Simulation summary

With r2SCAN+rVV10, we obtain for Ba2SbBr in #166 a unit cell volume (hexagonal axes) of 498.6 Å³ and a number of atoms in the cell of 12.

Calculations on TaFe3 in Fm-3m with WC yield a unit cell volume of 199.5 Å³, a number of formula units Z of 4 and a volume per atom of 12.47 Å³.